First-principles data

r2SCAN meta-GGA predicts that the (10-11) surface of Mn4Co3 in R-3 (ending in Mn over Co, Mn, Co and Mn) has a work function of 4.0 eV. r2SCAN + spin-orbit coupling gives Rb2PtS2 in Immm a valence spin splitting of 0.00 meV, a valence spin splitting coefficient α of 0.00 eV Å, a conduction spin splitting of 0.00 meV and a conduction spin splitting coefficient α of 0.00 eV Å. r2SCAN + spin-orbit coupling gives InSb2S4F in C2/m a undoped Seebeck coefficient (best conducting, 900 K) of -736 μV/K, a undoped Seebeck coefficient (second, 900 K) of -396 μV/K and a undoped Seebeck coefficient (third, 900 K) of -31 μV/K. DFT (PBEsol) gives K2ZrTaO6 in Fm-3m a bulk modulus of 167 GPa. r2SCAN meta-GGA gives Sb on the Sn site neighboring a missing Sn atom (Sb_Sn–v_Sn) in rutile tin(IV) oxide (remark: Sb_Sn–v_Sn(+1) can rearrange into a lower defect; the host may rearrange around Sb_Sn–v_Sn(+1); Sb_Sn–v_Sn can rearrange into a lower defect; v_Sn(0) can rearrange into a lower defect; the host may rearrange around v_Sn(0); v_Sn can rearrange into a lower defect) a binding energy (positive if they attract) (Sb_Sn(+1) + v_Sn(0) → Sb_Sn–v_Sn(+1)) of 0.68 eV. r2SCAN+U predicts that CeTiO3Cl in C2/m has an electron density of states mass of 7.9 m_e, an effective density of conduction states at 300 K of 5.6e+20 per cm³, a distance to the next conduction band of its spin of 0.20 eV, a distance to the conduction bottom of the other spin of 0.03 eV, a hole density of states mass of 26 m_e and an effective density of valence states at 300 K of 3.3e+21 per cm³. r2SCAN meta-GGA predicts that Mg10N in R-3m has a bulk modulus of 46 GPa. r2SCAN meta-GGA gives Ti3WC4 in I4/mmm a mean Bader basin volume (Ti) of 7.7 Å³, a mean Bader basin volume (W) of 11.2 Å³ and a mean Bader basin volume (C) of 11.6 Å³. r2SCAN on a learned potential's paths gives diffusion of interstitial Al in Ta4AlC3 in P63/mmc (path: the easiest) a migration barrier of 0.00 eV. Measurements on Al on AlAs find a Schottky barrier for electrons of 0.99 eV (film, (100) face, n-type, MBE-grown As-rich (1x1) starting surface, I-V) and a Schottky barrier for holes of 1.11 eV (film, (100) face, p-type, MBE-grown, I-V). r2SCAN with HSE06 band edges gives an Al contact on AlAs (001) (remark: this method failed a lab check: a barrier's change between two contacts on one III–V crystal; this method failed a lab check: a barrier's change between two nitrides or other such compounds on Si or Ge) an electron barrier of 0.86 eV and a hole barrier of 1.13 eV. MS2 predicts that Ba2TlPCl2 in P-6m2 (+4.5% biaxial strain in the (0001) plane, other dimensions held) (remark: doubtful) has a hole mass (harmonic mean over directions) of 3.907 m_e. r2SCAN meta-GGA gives B3As2Sb in I-4m2 (+6.75% shear deformation between [001] and [110]) a lowest optical phonon at the zone centre (negative if imaginary) of 138.5 cm⁻¹, a mean lattice thermal conductivity at 300 K of 264.4 W/(m K), a lattice thermal conductivity across the c axis at 300 K of 313.2 W/(m K) and a mean lattice thermal conductivity at 300 K with a single isotope of each element of 319.1 W/(m K). r2SCAN+rVV10 gives the (102) surface of Sr2Ga in Pnma a surface energy of 0.5 J/m2. r2SCAN + spin-orbit coupling predicts that W3MnIr4 in I4/mmm has an orbital moments (spins along c, Mn) of 0.051 μB. DFT (PBEsol) gives CoFe2 in Cmcm (remark: doubtful) a net magnetic moment of 0.2 μB/atom. r2SCAN meta-GGA predicts that Na2Ru(NO)(NO2)4(OH)·2H2O in C2/m has a field gradient Vzz (Ru) of -1.11 ×10²¹ V/m², a field gradient's asymmetry (Ru) of 0.77, a quadrupole coupling size (Ru) of 12.3 MHz and a highest NQR line (Ru) of 3.38 MHz.